Formula  Symmetry  Method  Remark  Result
Cs2MnCl6  Fm-3m  r2SCAN+rVV10  -  unit cell volume 1027 Å³; number of atoms in the cell 36
LaYOsMg  F-43m  DFT-PBEsol  -  unit cell volume (Z = 4) 365.7 Å³; volume per atom 22.85 Å³
Mg6S5Se  C2/m  DFT-HSE06  -  conventional cell volume (Z = 2) 431.8 Å³; volume per atom 17.99 Å³
Sr2In2Bi  Cmmm  MACE-MPA-0 (machine-learned potential)  doubtful: it relaxed to a cell whose proportions differ from the given one's by over 8%  cell volume 328.9 Å³; number of formula units Z 2
zirconium monosilicide  Cmcm  PET-OMat-S (machine-learned potential)  -  unit cell volume (8 atoms) 166.3 Å³; volume per atom 20.79 Å³
TiMo2ReS8  Imm2  vdW-DF-C09  -  volume of the conventional unit cell 416.5 Å³; number of atoms in the cell 24; volume per atom 17.35 Å³
Au3NbSe4  P-43m  DFT-r2SCAN  -  unit cell volume (Z = 1) 222.7 Å³; volume per atom 27.84 Å³
BaAuF7  P-1  DFT-r2SCAN  -  unit-cell volume 263.5 Å³; number of formula units Z 2
BaCaAu2Bi2  P-3m1  DFT (LDA)  -  unit-cell volume 162.1 Å³; number of formula units Z 1
ordered CaTe0.5Se0.5  P4/mmm  DFT-PBEsol  -  unit cell volume (16 atoms) 453.8 Å³
Hf4Ge5Sb3  P4mm  DFT-r2SCAN  -  volume of the unit cell 242.8 Å³; number of formula units Z 1; volume per atom 20.23 Å³
In4B4As3Sb5  Pmm2  DFT-r2SCAN  -  cell volume V 381.2 Å³; number of atoms in the cell 16; volume per atom 23.82 Å³
CoAgAl2  Fm-3m  DFT-r2SCAN  -  unit cell volume (Z = 4) 217.2 Å³
YCo2Cu2Al  Cmmm  DFT-PBEsol  -  conventional cell volume 169.1 Å³; number of formula units Z 2
SiO2  Ia-3d  DFT-r2SCAN  -  unit cell volume (Z = 24) 1040 Å³
NdPd3H4  Fm-3m  r2SCAN+rVV10  -  conventional cell volume 715.5 Å³; number of formula units Z 8; volume per atom 11.18 Å³
SnGe4C  P3m1  DFT-PBEsol  -  conventional cell volume 125.6 Å³; number of atoms in the cell 6; volume per atom 20.93 Å³
V5Te4  I4/m  DFT-r2SCAN  doubtful  unit cell volume (Z = 2) 415.1 Å³
In2PbBr6  R3  PET-OMat-S+D3(BJ) (machine-learned potential)  -  unit cell volume (hexagonal axes, 27 atoms) 964.7 Å³
Hf2SiGeO8  Immm  MACE-MPA-0 (machine-learned potential)  -  volume of the unit cell 256.1 Å³; number of formula units Z 2
Ti4Ge4Sb3Te  P4/nmm  r2SCAN+rVV10  -  cell volume V 458.2 Å³; number of formula units Z 2
GdPtCu3Zn  P-6m2  DFT-r2SCAN  -  cell volume V (6 atoms) 94.98 Å³; volume per atom 15.83 Å³
Li3AuB4C4  P2/m  MACE-MPA-0 (machine-learned potential)  -  volume of the unit cell 102.6 Å³; number of formula units Z 1; volume per atom 8.552 Å³
YLuTa2N4O2  Fmm2  DFT-PBEsol  -  volume of the conventional unit cell (Z = 4) 480.1 Å³